Calculated properties

r2SCAN meta-GGA run on Li2SeO4·H2O [P21] finished: refractive indices for light polarised (at θ = 57° from z and φ = 0° from x) = 1.511, refractive indices for light polarised (at θ = 33° from z and φ = 180° from x) = 1.529, refractive indices for light polarised (along b) = 1.548
r2SCAN meta-GGA run on SrCa2WN4 [Pmn2_1, #31] finished: refractive indices for light polarised (along a) = 2.161, refractive indices for light polarised (along b) = 2.138, refractive indices for light polarised (along c) = 2.166
r2SCAN meta-GGA run on La3AsS6 [Cmc2_1, #36] finished: refractive indices for light polarised (along a) = 2.459, refractive indices for light polarised (along b) = 2.468, refractive indices for light polarised (along c) = 2.498
r²SCAN and r²SCAN+rVV10 run on Ag2AlSbTe4 [I-4, #82] finished: refractive indices for light polarised (across c) = 3.290, refractive indices for light polarised (along c) = 3.333